Calculations on tetragonal Hf2Pd2Ag2InAl (P-4m2) with r2SCAN yield a bulk modulus K of 145 GPa.
With r2SCAN, we obtain for monoclinic Pb3Zr2TiO9 (Cm) a bulk modulus K of 123 GPa.
Calculations on tetragonal Cs4BiSbCl12 (I41/amd) with r2SCAN+rVV10 yield a bulk modulus K of 15 GPa.
With r2SCAN, we obtain for orthorhombic Hf4CoN2 (Cmcm) a bulk modulus K of 201 GPa.
With r2SCAN+rVV10, we obtain for Ba8Au3Zn (R-3m) a bulk modulus K of 12 GPa.
With SevenNet-l3i5+D3(BJ) (machine-learned potential), we obtain for tetragonal Rb5RhSO2 (P4/mmm) a bulk modulus K of 25 GPa.
With r2SCAN, we obtain for K6Ta3Nb3O12(BO3)4 (P-62m) a bulk modulus K of 134 GPa.
With r2SCAN, we obtain for hexagonal Hf4TlC3 (P63/mmc) a bulk modulus K of 174 GPa.
With r2SCAN+U, we obtain for monoclinic La3Ti3O8Se2 (P21/m) a bulk modulus K of 108 GPa.
With r2SCAN, we obtain for BaCaAg2Zn2 (P-3m1) a bulk modulus K of 41 GPa.
With MACE-MPA-0+D3(BJ) (machine-learned potential), we obtain for hexagonal AuCuGa2O4 (P-6m2) a bulk modulus K of 136 GPa.
Calculations on monoclinic Sr2SnS3 (C2/c) with PBEsol yield a bulk modulus K of 51 GPa.
Calculations on TaMoCSe2 (P3m1) with HSE06+D3(BJ) yield a bulk modulus K of 97 GPa.
Calculations on monoclinic Ba2MgHgO4 (P2/m) with PET-OMat-S (machine-learned potential) yield a bulk modulus K of 44 GPa.
With PET-OMat-S (machine-learned potential), we obtain for tetragonal Ni5MgAs (P4/mmm) a bulk modulus K of 141 GPa.
Calculations on tetragonal RbLiS (P4/nmm) with r2SCAN+rVV10 yield a bulk modulus K of 29 GPa.